Calculated properties

According to rVV10, Mo₃ReTe₈ in Pmm2 has a unit cell volume of 318.1 Å³, a number of formula units Z of 1 and a volume per atom of 26.51 Å³.
According to r2SCAN+rVV10, RbFeSBr₂ in Pbcm has a unit cell volume (20 atoms) of 604.0 Å³.
At the r2SCAN+rVV10 level, (CH₇N₄)(N₂SO₂F₅) in P1̄ shows a cell volume of 407.4 Å³, a number of atoms in the cell of 44 and a volume per atom of 9.260 Å³.
At the PET-MAD-S 1.6 (machine-learned potential) level, Cs₂HF in R3̄m shows a volume of the unit cell (hexagonal axes) of 351.3 Å³ and a number of atoms in the cell of 12.
According to PBE, SnGe in P6₃mc has a volume of the conventional unit cell of 119.2 Å³ and a number of atoms in the cell of 4.
According to r2SCAN, BaSrSn₆ in P6̄m2 has a unit cell volume of 248.2 Å³ and a number of atoms in the cell of 8.
According to PBE+D3(BJ), LaYC₂I₂ in Cm has a volume of the unit cell of 308.6 Å³ and a number of atoms in the cell of 12.
According to r2SCAN, YSeF in Pnma (remark: doubtful) has a cell volume of 262.9 Å³ and a number of formula units Z of 4.
According to r2SCAN, LiI in P6₃/mmc has a volume of the unit cell of 108.5 Å³ and a number of atoms in the cell of 4.
At the PBEsol level, PbSiGe₂ in P4̄m2 shows a cell volume (Z = 1) of 103.4 Å³ and a volume per atom of 25.85 Å³.
At the r2SCAN+U level, CdMnO₂ in P4/mmm shows a conventional cell volume (4 atoms) of 48.64 Å³ and a volume per atom of 12.16 Å³.
According to r2SCAN, HoCuPH in P4/nmm has a cell volume (8 atoms) of 108.4 Å³ and a volume per atom of 13.55 Å³.
According to r2SCAN+SOC, AlTiPt6 in P4/mmm has a volume of the unit cell (Z = 1) of 118.8 Å³.
According to r2SCAN, Cd2LaRh in Cmcm has a unit cell volume of 362.9 Å³, a number of atoms in the cell of 16 and a volume per atom of 22.68 Å³.
At the PBE+U level, ErGd₂Ni₆Al₉ in P6/mmm shows a cell volume of 287.8 Å³ and a number of formula units Z of 1.
At the r2SCAN+U level, AgV₂(PO₄)(P₂O₇) in C2/c shows a volume of the unit cell of 792.9 Å³, a number of atoms in the cell of 68 and a volume per atom of 11.66 Å³.